First-principles data

Task: estimate the DFT-r2SCAN result for Cd7MgS7Se in R3m.
Answer: formation enthalpy -0.88 eV/atom

Task: estimate the DFT-HSE06 result for Nb1 Pt2 Se5 Te1 in P3m1 (remark: doubtful: it includes the strain energy of another functional's geometry).
Answer: formation enthalpy -0.51 eV/atom

Task: estimate the MS1 result for Hg2 Pb3 S8 Sn3 in Cm (remark: doubtful: it includes the strain energy of another functional's geometry).
Answer: formation enthalpy -0.27 eV/atom

Task: estimate the r2SCAN-L result for Ti3NbAl4 in Pm.
Answer: formation enthalpy -0.39 eV/atom

Q: What does DFT-r2SCAN give for Ag2 Y1 Zn4 in I4/mmm?
A: The formation enthalpy is -0.23 eV/atom.

Task: estimate the r2SCAN+SOC result for Cs1 Se3 V1 in C2221 (remark: doubtful: it includes the strain energy of another functional's geometry).
Answer: formation enthalpy -1.03 eV/atom

Q: What does r2SCAN+rVV10 give for Ba3OS2 in C2/c?
A: The formation enthalpy is -2.47 eV/atom.

Q: What does r2SCAN+rVV10 give for Dy1 Ho1 Rb2 Te4 in P2/m?
A: The formation enthalpy is -1.65 eV/atom.

Task: estimate the SCAN result for perovskite LaRhO3.
Answer: formation enthalpy -2.46 eV/atom

Task: estimate the DFT-r2SCAN result for CdO2 in Cmce.
Answer: formation enthalpy -0.55 eV/atom

Task: estimate the DFT-r2SCAN result for C1 Ce6 O5 in C2/m.
Answer: formation enthalpy -2.68 eV/atom

Q: What does DFT-r2SCAN give for Co4 Pd1 in I4/m (remark: doubtful: it includes the strain energy of another functional's geometry)?
A: The formation enthalpy is 0.05 eV/atom.

Task: estimate the DFT-PBEsol result for Cl1 O4 Sb2 Sc1 in P4/mmm.
Answer: formation enthalpy -2.08 eV/atom

Task: estimate the DFT-PBEsol result for ordered PdAl0.5Ga0.5 in P4/mmm (m/n superlattice, m = 1, n = 1).
Answer: formation enthalpy -0.75 eV/atom

Q: What does r2SCAN+rVV10 give for CsAg3Hg2SnAs4Se12 in P1?
A: The formation enthalpy is -0.30 eV/atom.

Q: What does r2SCAN+U give for Li1 Ni1 O4 P1 in Pnma?
A: The formation enthalpy is -2.26 eV/atom.